DFT results

PET-OMat-S (machine-learned potential) gives Rb₂SBr₄ [I4/mmm] a formation energy of -1.12 eV per atom.

DFT-r2SCAN gives RhNi₂W [Pmmn] a permittivity at 633 nm (ε1) of 9.0 and a permittivity at 633 nm (ε2) of 46.